Computed values

We ran r2SCAN meta-GGA on MgGe2O5 in P-1, no. 2 (at 600 K) and found that its median mean free path of heat-carrying phonons is 14 nm, its κ-weighted median phonon speed is 3.8 km/s and its thermal-conductivity-weighted median phonon lifetime is 3.5 ps. We ran r2SCAN meta-GGA on cotunnite-type CaH2 in Pnma (at 300 K) and found that its median mean free path of heat-carrying phonons is 23 nm, its κ-weighted median phonon speed is 3.1 km/s and its thermal-conductivity-weighted median phonon lifetime is 7.6 ps. We ran r2SCAN meta-GGA on chalcopyrite GaAlAs2 in I-42d, no. 122 (at 600 K) and found that its median mean free path of heat-carrying phonons is 180 nm, its κ-weighted median phonon speed is 2.8 km/s and its thermal-conductivity-weighted median phonon lifetime is 65 ps. We ran r2SCAN+rVV10 on GaRhSe3 in Pnma (at 600 K) and found that its median mean free path of heat-carrying phonons is 33 nm, its κ-weighted median phonon speed is 1.9 km/s and its thermal-conductivity-weighted median phonon lifetime is 16 ps. We ran r2SCAN meta-GGA on CaCoOS in P6_3mc, no. 186 (at 300 K) and found that its median mean free path of heat-carrying phonons is 26 nm, its κ-weighted median phonon speed is 2.9 km/s and its thermal-conductivity-weighted median phonon lifetime is 8.1 ps. We ran r2SCAN+rVV10 on defect chalcopyrite HgGa2Se4 (at 600 K) and found that its median mean free path of heat-carrying phonons is 35 nm, its κ-weighted median phonon speed is 1.8 km/s and its thermal-conductivity-weighted median phonon lifetime is 18 ps. We ran r2SCAN meta-GGA on BaMg2F6 in P4/mmm, no. 123 (at 300 K) and found that its median mean free path of heat-carrying phonons is 19 nm, its κ-weighted median phonon speed is 2.6 km/s and its thermal-conductivity-weighted median phonon lifetime is 6.4 ps. When Nd2O2(CN2) in P-3m1, no. 164 (at 300 K) is calculated with r2SCAN meta-GGA, the median mean free path of heat-carrying phonons is 30 nm, the κ-weighted median phonon speed is 2.8 km/s and the thermal-conductivity-weighted median phonon lifetime is 11 ps. When InSbS in C2/m (at 600 K) is calculated with r2SCAN+rVV10, the median mean free path of heat-carrying phonons is 18 nm, the κ-weighted median phonon speed is 1.5 km/s and the thermal-conductivity-weighted median phonon lifetime is 11 ps. When Gd3CuGeS7 in P6_3, no. 173 (at 600 K) is calculated with r2SCAN meta-GGA, the median mean free path of heat-carrying phonons is 26 nm, the κ-weighted median phonon speed is 2.4 km/s and the thermal-conductivity-weighted median phonon lifetime is 7.5 ps. We ran r2SCAN+rVV10 on Ge4SeS3 in P-1 (at 300 K) and found that its median mean free path of heat-carrying phonons is 32 nm, its κ-weighted median phonon speed is 2.0 km/s and its thermal-conductivity-weighted median phonon lifetime is 14 ps. We ran r2SCAN meta-GGA on Sr3WO6 in P21/c (at 300 K) and found that its median mean free path of heat-carrying phonons is 11 nm, its κ-weighted median phonon speed is 2.6 km/s and its thermal-conductivity-weighted median phonon lifetime is 3.7 ps.